DFT results

1. Cr5Rh6Cu (space group Immm, no. 71): r²SCAN volume 13.4 A^3/atom
2. Tl2FeCl4 (space group P21): HSE06 calculated band gap 3.48 eV
3. Al8Ge (space group I4/mmm, no. 139): r²SCAN free-carrier plasma energy without interband screening 10.46 eV, minimum Drude plasma frequency over polarization directions 10.39 eV, lowest plasmon excitation energy 16.38 eV, quasi-static Q_LSPR (−ε_1/ε_2) at 633 nm 1.7, total solar absorptance of an opaque surface 10 %, T_vis of a 10 nm film 6 %
4. W (110)/ML WSe2 junction: r2SCAN+rVV10 rigid work of separation 1.21 J/m^2, equilibrium interlayer distance d_eq 2.56 angstrom, contact work function 4.96 eV, vacuum level change (sheet-covered minus bare surface) -0.779 eV
5. tetragonal TiSb2 (110) on orthorhombic SnWO4 (010): r2SCAN+rVV10 shortest interfacial contact distance 2.89 angstrom, interfacial dipole 0.17 eV
6. C20H40CuN6O6 (space group P-1): HSE06 calculated smallest direct band-gap energy E_g,dir 4.31 eV
7. Ba4Pt (space group Pm-3m, no. 221): r²SCAN volume-specific absorption cross-section σ_abs/V of a small sphere in H₂O (400–700 nm) 37 μm²/μm³, volume-specific absorption cross-section σ_abs/V of a small sphere in H₂O (700–1350 nm) 9.0 μm²/μm³
8. Mg2HgZn3O6 (space group P3m1): GGA-PBEsol volume 12.6 A^3/atom
9. ScRu2Ga (space group Fm-3m, no. 225): r²SCAN real relative permittivity (n² − k²) at 633 nm -0.87, imaginary permittivity ε″ at 633 nm 4.6
10. Fe5Co4Ge (space group C2/m, no. 12): r2SCAN+DMFT at 600 K with a fixed double counting spectral weight on magnetic ions normalised to the total at the poorer edge of the DMFT energy gap, assigned 0 if there is no gap or a broad band sets it 0.00 %
11. Mn5Cr3O16 (space group Cm, no. 8): r2SCAN+U shifted to the HSE06 gap calculated absorption threshold measured from the band-gap energy 0.40 eV, lowest photon energy with direct absorption coefficient α_dir ≥ 10 μm⁻¹ 2.78 eV, α_dir(589 nm) 0.00 per μm, ideal PCE at 0.5 μm absorber thickness (direct transitions only) 12.6 %
12. TlPt2Se3 (space group P-3m1, no. 164), vacant platinum site, on the 3e position, fractional coordinates 0.5, 0, 0: r2SCAN with HSE06 band edges (remark: further charges may be stable) zero-phonon line for electron capture in charge state 0 0.77 eV, relaxation energy for electron capture in charge state 0 0.48 eV, mean energy of the phonons coupled to electron capture by a center of charge 0 15 meV, classical barrier for nonradiative electron capture in the 0 charge state 0.05 eV
13. Y2Ni3PtP4 (space group P-4m2, no. 115): r²SCAN volume 14.9 A^3/atom
14. F-43m CuI(110) on I-42d CuInS2(101): r2SCAN+rVV10 ideal work of adhesion 0.56 J/m^2, shortest interfacial contact distance 2.16 angstrom, interfacial dipole -0.04 eV
15. ScTe2 (space group Immm, no. 71): PBEsol with spin–orbit coupling superconducting Tc (mu* = 0.10) 0.60 K, superconducting Tc (mu* = 0.16) 0.00 K
16. P2Te2S9 (space group Cc, no. 9): r2SCAN+rVV10 calculated band gap 1.47 eV